Computed values

C₄H₈CuO₆ (#2) was studied in r2SCAN+rVV10, where its computed smallest direct gap equals 1.72 eV.